{"formula": "SiP", "sg": "R3m", "xc": "r2SCAN+rVV10", "unit-cell volume (hexagonal axes, 12 atoms) [Å³]": 245.7, "volume per atom [Å³]": 20.48}
{"formula": "MnNiAlSn", "sg": "F-43m", "xc": "PET-OMat-S (machine-learned potential)", "unit-cell volume [Å³]": 251.3, "number of formula units Z": 4, "volume per atom [Å³]": 15.71}
{"formula": "SrCaMgPSb", "sg": "Cmc21", "xc": "HSE06", "unit-cell volume (Z = 4) [Å³]": 572.5, "volume per atom [Å³]": 28.63}
{"formula": "Pd2CdIn5", "sg": "Amm2", "xc": "N12", "remark": "doubtful: it relaxed to a cell whose proportions differ from the given one's by over 8%", "unit-cell volume [Å³]": 331.7, "number of atoms in the cell": 16}
{"formula": "HfSn2GeSi2N8", "sg": "Pm", "xc": "PBEsol", "unit-cell volume (Z = 1) [Å³]": 189.3}
{"formula": "MgLuCu2", "sg": "Fm-3m", "xc": "r2SCAN", "unit-cell volume (Z = 4) [Å³]": 275.5}
{"formula": "Li3Cu3SeS2", "sg": "Cmcm", "xc": "r2SCAN+rVV10", "unit-cell volume (36 atoms) [Å³]": 545.8}
{"formula": "Ti3FeS6", "sg": "R-3", "xc": "PBEsol", "unit-cell volume (hexagonal axes) [Å³]": 464.7, "number of formula units Z": 3, "volume per atom [Å³]": 15.49}
{"formula": "Hf2PdCu", "sg": "P4/mmm", "xc": "r2SCAN", "unit-cell volume [Å³]": 69.51, "number of atoms in the cell": 4}
{"formula": "tantalum(III) nitride (TaN)", "sg": "P63/mmc", "xc": "r2SCAN", "unit-cell volume [Å³]": 85.68, "number of formula units Z": 4, "volume per atom [Å³]": 10.71}
{"formula": "Au5HBr4", "sg": "I4/mmm", "xc": "rVV10", "unit-cell volume [Å³]": 549.3, "number of atoms in the cell": 20}
{"formula": "H10B2N2", "sg": "Pc", "xc": "r2SCAN", "unit-cell volume [Å³]": 210.8, "number of formula units Z": 2}
{"formula": "SnGeSi2O8", "sg": "P3", "xc": "MACE-MPA-0 (machine-learned potential)", "unit-cell volume [Å³]": 220.5, "number of formula units Z": 1, "volume per atom [Å³]": 18.38}
{"formula": "Na2MgPb", "sg": "P63/mmc", "xc": "PBE", "unit-cell volume (8 atoms) [Å³]": 235.1}
{"formula": "Cd5SSe3Te", "sg": "I4mm", "xc": "r2SCAN", "unit-cell volume (20 atoms) [Å³]": 473.8}
{"formula": "Nb3VN4", "sg": "Pm-3m", "xc": "MACE-MPA-0 (machine-learned potential)", "unit-cell volume (Z = 1) [Å³]": 84.04}